## Y4ScP5 (#87)
r²SCAN results
unit cell volume (Z = 2): 443.0 Å³

## Ru4RhAl5 (#83)
r²SCAN results
unit-cell volume: 132.4 Å³
number of formula units Z: 1

## CoPdPt2N (P4/mmm)
DFT-LDA results
cell volume V (5 atoms): 62.32 Å³

## AgIn2AsSe2 (#119)
r²SCAN results
unit cell volume: 338.9 Å³
number of formula units Z: 2

## Na2MgSnSe4 (#31)
r²SCAN+rVV10 results
cell volume: 473.4 Å³
number of formula units Z: 2

## Hg2Cu3S5 (R3m)
PET-OMat-S (machine-learned potential) results
unit-cell volume (hexagonal axes, 30 atoms): 623.1 Å³

## SnSeCNF (#62)
rev-vdW-DF2 results
volume of the conventional unit cell: 409.6 Å³
number of atoms in the cell: 20

## Y2RhGeSi (#12)
r²SCAN results
unit-cell volume (20 atoms): 405.8 Å³

## NaTaS2 (#187)
r²SCAN results
unit cell volume (4 atoms): 71.08 Å³

## Co4Ni4Si3Ge (#6)
GGA-PBE results
unit-cell volume: 132.9 Å³
number of atoms in the cell: 12

## Cu3Au-type TiPt3
WC results
unit cell volume: 59.60 Å³
number of formula units Z: 1
volume per atom: 14.90 Å³

## Ag2GeTe3 (Imm2)
PET-OMat-S (machine-learned potential) results
conventional cell volume: 387.5 Å³
number of formula units Z: 2

## Ti7RuRh5Hg2 (#107)
r²SCAN results
unit cell volume (Z = 2): 472.2 Å³

## NbNiGa (#187)
r²SCAN results
unit cell volume: 42.72 Å³
number of formula units Z: 1
volume per atom: 14.24 Å³

## NaScF4 (P4/nbm)
r²SCAN results
unit cell volume: 138.7 Å³
number of formula units Z: 2

## La6Ni4N6SbP3 (#38)
PET-OMat-S (machine-learned potential) results
volume of the conventional unit cell (Z = 2): 654.7 Å³

## Pt7Al3 (C2/m)
GGA-PBEsol results
cell volume (Z = 2): 291.5 Å³

## VS (Pnma)
r²SCAN results
conventional cell volume: 108.3 Å³
number of formula units Z: 4

## Zn6GaAl3O12 (#8)
MACE-MPA-0 (machine-learned potential) results
volume of the conventional unit cell: 487.9 Å³
number of formula units Z: 2
volume per atom: 11.09 Å³

## HfZrS2Te2 (#8)
HSE06+D3(BJ) results
volume of the unit cell: 301.9 Å³
number of atoms in the cell: 12

## Ba2Ca2SbBiS (#107)
HSE results
unit-cell volume: 503.0 Å³
number of atoms in the cell: 14
volume per atom: 35.93 Å³

## HfAg (P4/nmm)
r²SCAN results
cell volume (Z = 2): 76.88 Å³

## K2MgI4 (#139)
LAK results
volume of the unit cell (14 atoms): 594.2 Å³
volume per atom: 42.45 Å³

## LaPbAlTiO6 (#129)
MACE-MPA-0 (machine-learned potential) results
volume of the conventional unit cell: 237.9 Å³
number of atoms in the cell: 20
volume per atom: 11.90 Å³

## CaTaO3 (#127)
GGA-PBEsol results
volume of the conventional unit cell: 122.2 Å³
number of formula units Z: 2

## Ge2Sb4Se3Te5 (R3m)
rev-vdW-DF2 results
volume of the unit cell (hexagonal axes): 1223 Å³
number of atoms in the cell: 42

## iridarsenite (IrAs2)
revPBE results
cell volume: 219.0 Å³
number of atoms in the cell: 12
volume per atom: 18.25 Å³

## BaCN2 (#166)
GGA-PBEsol results
unit cell volume (hexagonal axes, 12 atoms): 238.7 Å³

## Lu2O2(SO4) (I-42m)
r²SCAN+rVV10 results
unit cell volume: 214.6 Å³
number of atoms in the cell: 18

## SnSi4C5 (#160)
GGA-PBEsol results
conventional cell volume (hexagonal axes): 342.0 Å³
number of atoms in the cell: 30
volume per atom: 11.40 Å³

## InLiO (#123)
GGA-PBEsol results
volume of the unit cell: 39.70 Å³
number of formula units Z: 1
volume per atom: 13.23 Å³

## SrLa2Cu (#99)
PBEsol+D3(BJ) results
unit cell volume: 113.7 Å³
number of formula units Z: 1